DFT results

According to r²SCAN + spin-orbit coupling, NiCo2Fe2 (space group I4/mmm, tetragonal) has a mL(Co) with spins along the c direction of 0.060 Bohr magnetons, a mL(Ni) with spins along the c direction of 0.057 Bohr magnetons, an orbital magnetic moment of cobalt with spins along the b axis of 0.061 Bohr magnetons and an orbital magnetic moment of nickel with spins along the b axis of 0.051 Bohr magnetons.

According to r²SCAN + spin-orbit coupling, Ni3Mn (space group P6_3/mmc, hexagonal) has a mL(Ni) with spins along the c direction of 0.039 Bohr magnetons and a nickel orbital moment m_orb for S ∥ a of 0.036 Bohr magnetons.

According to r²SCAN + spin-orbit coupling, Au4Ag4Mn (space group I4/mmm, tetragonal) has a mL(Ag) with spins along the c direction of 0.002 Bohr magnetons, a mL(Au) with spins along the c direction of 0.009 Bohr magnetons, an orbital magnetic moment of silver with spins along [110] of 0.002 Bohr magnetons and an orbital magnetic moment of gold with spins along [110] of 0.008 Bohr magnetons.

According to r²SCAN + spin-orbit coupling, ScNi4Ag (space group F-43m) has a scandium orbital moment m_orb for S ∥ a of -0.002 Bohr magnetons and a nickel orbital moment m_orb for S ∥ a of 0.033 Bohr magnetons.

According to r²SCAN + spin-orbit coupling, TiFe4Au (space group F-43m) has a titanium orbital moment m_orb for S ∥ a of -0.038 Bohr magnetons, an iron orbital moment m_orb for S ∥ a of 0.038 Bohr magnetons and a gold orbital moment m_orb for S ∥ a of 0.052 Bohr magnetons.

According to r²SCAN + spin-orbit coupling, CrLuB4 (space group Pbam, orthorhombic) has a chromium orbital moment m_orb for S ∥ a of -0.017 Bohr magnetons and an orbital magnetic moment of chromium with spins along the b axis of -0.016 Bohr magnetons.

According to r²SCAN + spin-orbit coupling, PtCrTi2N (space group P4/mmm, tetragonal) has an orbital magnetic moment of chromium with spins along the b axis of -0.017 Bohr magnetons.

At the r²SCAN + spin-orbit coupling level, MnIrCuGa (space group F-43m) shows an orbital magnetic moment of iridium with spins along [110] of 0.005 Bohr magnetons.

According to r²SCAN + spin-orbit coupling, VCrTe4 (space group C2/m, monoclinic) has an orbital magnetic moment of vanadium with spins along the b axis of -0.033 Bohr magnetons.

According to r²SCAN + spin-orbit coupling, AuMn4GeC2 (space group P-6m2, hexagonal) has a mL(Au) with spins along the c direction of 0.029 Bohr magnetons and a gold orbital moment m_orb for S ∥ a of 0.043 Bohr magnetons.

At the r²SCAN + spin-orbit coupling level, In2CoTi6 (space group P-62m, hexagonal) shows an orbital magnetic moment of cobalt with spins along [120] of 0.002 Bohr magnetons.

According to r²SCAN + spin-orbit coupling, Sc2MnPt3Si4 (space group P-4m2) has a scandium orbital moment m_orb for S ∥ a of 0.001 Bohr magnetons.

According to r²SCAN + spin-orbit coupling, Ag2Mn2GeS6 (space group C2/m) has a silver orbital moment m_orb for the [1 −0.03 −0.91] spin direction of 0.001 Bohr magnetons.

According to r²SCAN + spin-orbit coupling, IrNiFe6 (space group P4/mmm, tetragonal) has a mL(Ni) with spins along the c direction of 0.069 Bohr magnetons and a nickel orbital moment m_orb for S ∥ a of 0.068 Bohr magnetons.

According to r²SCAN + spin-orbit coupling, GaCoSc (space group P6_3/mmc, hexagonal) has a mL(Sc) with spins along the c direction of -0.002 Bohr magnetons, a mL(Co) with spins along the c direction of 0.074 Bohr magnetons and an orbital magnetic moment of cobalt with spins along [120] of 0.076 Bohr magnetons.

According to r²SCAN + spin-orbit coupling, GaFeMo2N (space group P4/mmm, tetragonal) has a mL(Mo) with spins along the c direction of 0.003 Bohr magnetons and a mL(Fe) with spins along the c direction of 0.055 Bohr magnetons.

According to r²SCAN + spin-orbit coupling, GaFeRu2 (space group P4/mmm, tetragonal) has a mL(Ru) with spins along the c direction of -0.017 Bohr magnetons, a mL(Fe) with spins along the c direction of 0.059 Bohr magnetons and a ruthenium orbital moment m_orb for S ∥ a of -0.004 Bohr magnetons.

At the r²SCAN + spin-orbit coupling level, Pt6Co5V (space group Immm, orthorhombic) shows a mL(V) with spins along the c direction of -0.002 Bohr magnetons.

At the r²SCAN + spin-orbit coupling level, PdFeHf2 (space group P4/mmm, tetragonal) shows a mL(Fe) with spins along the c direction of 0.020 Bohr magnetons and an iron orbital moment m_orb for S ∥ a of 0.028 Bohr magnetons.

At the r²SCAN + spin-orbit coupling level, Sn3VHf4 (space group I4/mcm, tetragonal) shows a vanadium orbital moment m_orb for S ∥ a of -0.077 Bohr magnetons.

At the r²SCAN + spin-orbit coupling level, VCuS2 (space group P6_3/mmc, hexagonal) shows a mL(V) with spins along the c direction of -0.007 Bohr magnetons and a vanadium orbital moment m_orb for S ∥ a of -0.011 Bohr magnetons.

According to r²SCAN + spin-orbit coupling, Pd6NiCo2 (space group C2/m, monoclinic) has an orbital magnetic moment of cobalt with spins along the b axis of 0.075 Bohr magnetons and an orbital magnetic moment of nickel with spins along the b axis of 0.066 Bohr magnetons.

According to r²SCAN + spin-orbit coupling, La2Co2Ga (space group P4/mbm) has a mL(La) with spins along the c direction of -0.002 Bohr magnetons, a mL(Co) with spins along the c direction of 0.072 Bohr magnetons and a cobalt orbital moment m_orb for S ∥ a of 0.074 Bohr magnetons.

At the r²SCAN + spin-orbit coupling level, Cr4AuSe8 (space group F-43m, cubic) shows a gold orbital moment m_orb for S ∥ a of 0.042 Bohr magnetons and a chromium orbital moment m_orb for S ∥ a of -0.012 Bohr magnetons.

According to r²SCAN + spin-orbit coupling, CoMnTaTi (space group P4mm, tetragonal) has a mL(Co) with spins along the c direction of 0.060 Bohr magnetons and a cobalt orbital moment m_orb for S ∥ a of 0.058 Bohr magnetons.

According to r²SCAN + spin-orbit coupling, MnRhIr2 (space group I4/mmm) has a manganese orbital moment m_orb for S ∥ a of 0.059 Bohr magnetons and a rhodium orbital moment m_orb for S ∥ a of -0.040 Bohr magnetons.

At the r²SCAN + spin-orbit coupling level, AlMn5Ti2B2 (space group P4/mbm, tetragonal) shows a mL(Ti) with spins along the c direction of -0.009 Bohr magnetons and a titanium orbital moment m_orb for S ∥ a of -0.010 Bohr magnetons.

According to r²SCAN + spin-orbit coupling, Ni3VTi4 (space group P4/mmm, tetragonal) has a mL(V) with spins along the c direction of -0.017 Bohr magnetons and a vanadium orbital moment m_orb for S ∥ a of -0.017 Bohr magnetons.

At the r²SCAN + spin-orbit coupling level, MnO2 (manganese dioxide) (space group R-3m, rhombohedral) shows a mL(O) with spins along the c direction of 0.002 Bohr magnetons and an oxygen orbital moment m_orb for S ∥ a of 0.002 Bohr magnetons.

According to r²SCAN + spin-orbit coupling, InMnTiHf (space group P4mm, tetragonal) has a mL(Ti) with spins along the c direction of -0.009 Bohr magnetons.

According to r²SCAN + spin-orbit coupling, Mn6Co5Ni (space group Immm) has a mL(Ni) with spins along the c direction of 0.040 Bohr magnetons and a nickel orbital moment m_orb for S ∥ a of 0.040 Bohr magnetons.

At the r²SCAN + spin-orbit coupling level, Sn2V3Ta3 (space group R32, rhombohedral) shows a tantalum orbital moment m_orb for S ∥ a of -0.008 Bohr magnetons, a vanadium orbital moment m_orb for S ∥ a of -0.047 Bohr magnetons, a tantalum orbital moment m_orb for the [0.50 1 −0.15] spin direction of -0.006 Bohr magnetons and a vanadium orbital moment m_orb for the [0.50 1 −0.15] spin direction of -0.046 Bohr magnetons.